DFT results

formula; symmetry; method; result
TiNbCN; R3m; SevenNet-0 (machine-learned potential); unit cell volume (hexagonal axes, 12 atoms) 126.9 Å³
dolomite-type MgCdC2O6; -; WC; unit cell volume (hexagonal axes, 30 atoms) 310.2 Å³
calcium ferrite-type CaAl2O4; -; r2SCAN; "unit cell volume (Z = 4) 263.5 Å³; volume per atom 9.410 Å³"
MgTiRhIn; F-43m; LAK; unit cell volume (16 atoms) 276.2 Å³